Calculated properties

crystal & space group & method & result \\
\hline
C12H11N5O6S & #2 & r2SCAN+rVV10 & hole mass (at 12° from the normal to the ac plane) 3.4 m_e; hole mass (at 7° from a) 19 m_e \\
Cs2Ag2HfTe4 & C222 & r2SCAN+rVV10 & hole mass (along b) 0.53 m_e; hole mass (along c) 1.0 m_e; hole mass (along a) 1.4 m_e \\
Bi6WO12 & R-3 & r2SCAN meta-GGA & hole mass (in the ab plane) 0.90 m_e; hole mass (along c) 3.5 m_e \\
Li2PtTeO6 & Pnn2 & r2SCAN meta-GGA & hole mass (along b) 1.6 m_e; hole mass (along a) 4.8 m_e; hole mass (along c) 13 m_e \\
La2Cs2TeS3 & #156 & r2SCAN+rVV10 & hole mass (in the ab plane) 0.85 m_e \\
TiLi4F7 & #44 & r2SCAN+U & hole mass (along c) 38 m_e \\
Ga2K2Sb2O7 & #164 & r2SCAN meta-GGA & hole mass (in the ab plane) 6.8 m_e; hole mass (along c) 1.2 m_e \\
C14H14Cl2CuN2O2 & #2 & r2SCAN+rVV10 & hole mass (at 6° from b) 19 m_e; hole mass (at 10° from the normal to the ab plane) 42 m_e \\
Ag2Na3RbSb2 & #6 & r2SCAN+rVV10 & hole mass (along b) 0.28 m_e; hole mass (at 12° from the normal to the ab plane) 1.5 m_e; hole mass (at 12° from a) 2.5 m_e \\
FeSrSbO5 & #15 & r2SCAN+U & hole mass (at 9° from the normal to the ab plane) 1.8 m_e; hole mass (at 9° from a) 5.5 m_e; hole mass (along b) 9.3 m_e \\
AgTlLiBr3 & #11 & r2SCAN+rVV10 & hole mass (at 5° from a) 0.90 m_e; hole mass (along b) 2.2 m_e; hole mass (at 5° from the normal to the ab plane) 5.7 m_e \\
SmPN3 & C2/c & r2SCAN meta-GGA & hole mass (at 9° from c) 0.86 m_e; hole mass (at 9° from the normal to the bc plane) 1.4 m_e; hole mass (along b) 4.1 m_e \\
calcium fluorotitanate (CaTiF6) & #148 & r2SCAN meta-GGA & hole mass (in the ab plane) 16 m_e; hole mass (along c) 16 m_e \\
HfNp2Na2S6 & #12 & r2SCAN meta-GGA & hole mass (along b) 0.71 m_e; hole mass (along a) 0.72 m_e \\
In2BaSe4 & #66 & r2SCAN+rVV10 & hole mass (along b) 0.90 m_e; hole mass (along c) 1.3 m_e; hole mass (along a) 1.4 m_e \\
Rb2NaCrO4 & P21 & r2SCAN+U & hole mass (at 10° from the normal to the bc plane) 13 m_e; hole mass (at 10° from c) 24 m_e; hole mass (along b) 36 m_e \\